First-principles data

Calculations on Al₃CoY₃Si₂ (P6̄2m) with SG4 yield a cell volume of 164.9 Å³ and a number of formula units Z of 1.
With r2SCAN+rVV10, we obtain for VAu₂Sb (P1̄) a cell volume of 461.0 Å³ and a number of atoms in the cell of 24.